DFT results

LAK run on cubic Ba2FePbO6 (Fm-3m, #225), under 3 GPa (remark: not the ground state) finished: magnetization M = 0.4 μB per atom
r²SCAN run on AgSn2(PO4)3 (R-3c) finished: effective mass of electrons = 0.42 m₀
r²SCAN run on orthorhombic ScNi5P2 (Immm, #71) finished: ε″ (interband, 0.5 eV) = 64, ε″ (interband, 0.75 eV) = 45, ε″ (interband, 1 eV) = 34, ε″ (interband, 1.25 eV) = 30, ε″ (interband, 1.5 eV) = 24, ε″ (interband, 2 eV) = 15
PET-OMat-S+D3(BJ) (machine-learned potential) run on ZnPbP2 (I-42d), +3% biaxial strain in the (001) plane, other dimensions held finished: strain energy per atom = 17.24 meV/atom, mean in-plane stress σ∥ (positive = tensile) = 3.630 GPa
r2SCAN+rVV10 with HSE06 band edges run on orthorhombic Cd2ZnSe3 (Imm2, #44), selenium-on-zinc antisite defect (SeZn) (remark: further charges may be stable) finished: FWHM at room temperature of the luminescence from electron capture by a centre of charge +1 = 0.41 eV
BEEF-vdW run on NiSe (P-3m1), sheet, 2 layers finished: cleavage energy = 0.2 J m-2
r2SCAN+rVV10 run on monoclinic C12H15NO (P21, #4) finished: electron effective mass along [010] = 7.5 m₀
r2SCAN with HSE06 band edges run on monoclinic AlNbO4 (C2/m, #12), vanadium incorporated on the niobium sublattice (remark: Its formation energy is below zero at every Fermi level, so either the crystal takes up this defect in bulk, or a competing phase that would limit it isn't listed) finished: ε(0/−) − Ev = 3.25 eV, Ec − ε(0/−) = 1.42 eV
r2SCAN with HSE06 band edges run on tetragonal Cu2MgSnSe4 (I-4, #82), chromium incorporated on the tin sublattice (CrSn) (remark: further charges may be stable) finished: number of singly occupied orbitals in the 0 charge state = 2, number of singly occupied orbitals in the -1 charge state = 3
r²SCAN run on Ta2Nb2Mn (I4/mmm) finished: hyperbolic window width = 0.00 eV, mean ε2 over 800–2500 nm (interband only, no Drude term) = 39
r²SCAN run on NbRuSi (Pnma) finished: density of states at the Fermi energy = 0.69 per eV per atom
r²SCAN run on hexagonal La10Ga3Sb3 (P-62m, #189) finished: number of 5d electrons per lanthanum atom in filled states = 2.1, band center ε_5d − EF of occupied La states = -1.48 eV, number of 4f electrons per lanthanum atom in filled states = 0.1, band center ε_4f − EF of occupied La states = -1.13 eV, number of 4s electrons per gallium atom in filled states = 1.3, band center ε_4s − EF of occupied Ga states = -5.54 eV